{"compound": "Y2CoNi", "space_group": "Amm2", "method": "r²SCAN", "energy above hull [meV/atom]": 47, "cohesive energy [eV/atom]": 4.60, "states at Fermi level [per eV per atom]": 0.61, "unenhanced Sommerfeld coefficient [mJ/(mol K²)]": 5.72, "density [g/cm³]": 5.93}
{"compound": "Sr2Zn3Al5", "space_group": "Ibam", "method": "r²SCAN", "energy above hull [meV/atom]": 17, "cohesive energy [eV/atom]": 2.90, "states at Fermi level [per eV per atom]": 0.34, "unenhanced Sommerfeld coefficient [mJ/(mol K²)]": 8.1, "density [g/cm³]": 4.04}
{"compound": "La₂Ni₃PdGa₂", "space_group": "P3m1, no. 156", "method": "r²SCAN", "energy above hull [meV/atom]": 39, "cohesive energy [eV/atom]": 4.53, "states at Fermi level [per eV per atom]": 0.64, "unenhanced Sommerfeld coefficient [mJ/(mol K²)]": 12.00, "density [g/cm³]": 7.69}
{"compound": "CaNiCu₂", "space_group": "R3̄m, no. 166", "method": "r²SCAN", "energy above hull [meV/atom]": 61, "cohesive energy [eV/atom]": 3.69, "states at Fermi level [per eV per atom]": 0.50, "unenhanced Sommerfeld coefficient [mJ/(mol K²)]": 4.68, "density [g/cm³]": 5.39}